Task: estimate the DFT-r2SCAN result for K3O13Si2Ta3 (P-62m).
Answer: C_V,m at 50 K 76 J/(mol K), C_V,m at 100 K 185 J/(mol K), C_V,m at 200 K 317 J/(mol K), C_V,m at 298 K 388 J/(mol K), C_V,m at 600 K 475 J/(mol K) and C_V,m at 1000 K 504 J/(mol K)

Q: What does DFT-r2SCAN give for FHHgO (P2_12_12_1)?
A: The C_V,m at 50 K is 24.0 J/(mol K), the C_V,m at 100 K is 41.6 J/(mol K), the C_V,m at 200 K is 59.6 J/(mol K), the C_V,m at 298 K is 68.4 J/(mol K), the C_V,m at 600 K is 82.0 J/(mol K) and the C_V,m at 1000 K is 89.6 J/(mol K).

Q: What does DFT-r2SCAN give for Al4BaCaO8 (Imm2)?
A: The C_V,m at 50 K is 36 J/(mol K), the C_V,m at 100 K is 97 J/(mol K), the C_V,m at 200 K is 186 J/(mol K), the C_V,m at 298 K is 242 J/(mol K), the C_V,m at 600 K is 312 J/(mol K) and the C_V,m at 1000 K is 335 J/(mol K).

Task: estimate the DFT-r2SCAN result for N2Sr3 (R-3).
Answer: C_V,m at 50 K 32.5 J/(mol K), C_V,m at 100 K 70.5 J/(mol K), C_V,m at 200 K 103.0 J/(mol K), C_V,m at 298 K 113.5 J/(mol K), C_V,m at 600 K 122.0 J/(mol K) and C_V,m at 1000 K 123.5 J/(mol K)